r2SCAN gives lithium orthothioborate (Pnma, #62) a phonon contribution to the Helmholtz free energy (T = 50 K) of 59 meV atom⁻¹, a phonon contribution to the Helmholtz free energy (T = 100 K) of 57 meV atom⁻¹, a phonon contribution to the Helmholtz free energy (T = 200 K) of 46 meV atom⁻¹, a phonon contribution to the Helmholtz free energy (T = 298 K) of 27 meV atom⁻¹, a phonon contribution to the Helmholtz free energy (T = 600 K) of -70 meV atom⁻¹ and a phonon contribution to the Helmholtz free energy (T = 1000 K) of -254 meV atom⁻¹.
r2SCAN predicts that NaFeTaSe3 (P21/m, #11) has a ΔE_hull of 10 meV atom⁻¹, a cohesive energy (E_coh) of 4.45 eV/atom, a crystallographic density D_x of 6.62 g/cc and a ΔE_f with SOC of -0.895 eV/atom.
optB88-vdW gives VZrCN (I41md) (on the lattice of VNbCN) an electronic density of states near the Fermi level (within about 0.2 eV) of 0.565 states/eV per atom.
HSE06 + spin-orbit coupling predicts that electrons in tetragonal SrSnO3 (I4/mcm) has a thermopower at 600 K for a doping level of 1e+18 cm⁻³ of -426 μV K⁻¹, a thermopower at 600 K for a doping level of 1e+19 cm⁻³ of -234 μV K⁻¹ and a thermopower at 600 K for a doping level of 1e+20 cm⁻³ of -81 μV K⁻¹.
r2SCAN predicts that TiPdIn (P63/mmc, #194) has a Ti 3d contribution to N(E_F) in states per eV per Ti atom of 1.21, a Pd 4d contribution to N(E_F) in states per eV per Pd atom of 0.20, an In 5s contribution to N(E_F) in states per eV per In atom of 0.029 and an In 5p contribution to N(E_F) in states per eV per In atom of 0.29.
r2SCAN gives InGaS2 (I4/mcm, #140) a Ga quadrupolar coupling magnitude of 10.4 MHz, a highest pure quadrupole resonance frequency of gallium of 5.20 MHz, an EFG V_zz (S) of -7.06 ×10²¹ V/m², an EFG asymmetry parameter η at the S site of 0.87, a S quadrupolar coupling magnitude of 11.8 MHz and a highest pure quadrupole resonance frequency of sulfur of 6.62 MHz.
r2SCAN+rVV10 predicts that Ta2S (P4/nmm, #129) has a mean Bader effective charge Q_B of Ta of 0.59 e and a mean Bader effective charge Q_B of S of -1.18 e.
LDA gives GdAg2 (I4/mmm) a formation energy from the elements of -0.3 eV/atom.
HSE06 + spin-orbit coupling predicts that positive charge carriers (holes) in KLaO2 (R-3m, #166) has a thermopower at 900 K for a doping level of 1e+18 cm⁻³ of 874 μV K⁻¹, a thermopower at 900 K for a doping level of 1e+19 cm⁻³ of 676 μV K⁻¹, a thermopower at 900 K for a doping level of 1e+20 cm⁻³ of 477 μV K⁻¹ and a thermopower at 900 K for a doping level of 1e+21 cm⁻³ of 282 μV K⁻¹.
HSE06 + spin-orbit coupling predicts that SnAs4Te7 (P-3m1, #164) has an intrinsic Seebeck coefficient at 300 K with DOS scattering of -248 μV K⁻¹, an intrinsic Seebeck coefficient at 600 K with DOS scattering of -126 μV K⁻¹ and an intrinsic Seebeck coefficient at 900 K with DOS scattering of -77 μV K⁻¹.
r2SCAN + spin-orbit coupling gives Fe2CuGa (I4/mmm) a Cu orbital moment for magnetization along the c axis of 0.003 Bohr magnetons and a Cu orbital magnetic moment (spin quantization axis along a) of 0.005 Bohr magnetons.
r2SCAN gives Ba3Au2 (R-3c, #167) a Fermi-level density of states of 0.64 per eV per atom.
r2SCAN gives Hf4AuGaC2 (P-6m2, #187) an ε_2^inter(0.5 eV) of 30, an ε_2^inter(0.75 eV) of 36, an ε_2^inter(1 eV) of 32, an ε_2^inter(1.25 eV) of 21, an ε_2^inter(1.5 eV) of 21 and an ε_2^inter(2 eV) of 13.
r2SCAN + spin-orbit coupling predicts that Ca4GeP4 (P42/nmc) (remark: The undoped crystal's own electrons and holes change the coefficient by 10 μV/K or more up to 10¹⁹ per cm³ at 600 K and up to 10²⁰ at 900 K, and the second set's often at heavier doping and lower temperature too. Those values, of which some even have their sign reversed, hang on the gap, and on giving electrons and holes the same relaxation time. r2SCAN usually makes a gap too narrow. HSE06 gives these bands a gap of 0.79 eV) has a S_a (undoped, 300 K) of -188 μV K⁻¹, a S_a (undoped, 600 K) of -102 μV K⁻¹, a S_a (undoped, 900 K) of -89 μV K⁻¹, a Seebeck coefficient S_c of the undoped material at 300 K of -387 μV K⁻¹, a Seebeck coefficient S_c of the undoped material at 600 K of -206 μV K⁻¹ and a Seebeck coefficient S_c of the undoped material at 900 K of -153 μV K⁻¹.
r2SCAN gives Ga2AlN3 (Imm2, #44) an electron effective mass along the a axis of 0.23 m0, a m_e* along b of 0.24 m0 and an effective electron mass in the c direction of 0.24 m0.
r2SCAN gives CaZr2Pd9 (P4/mmm, #123) a bulk elastic modulus of 151 GPa.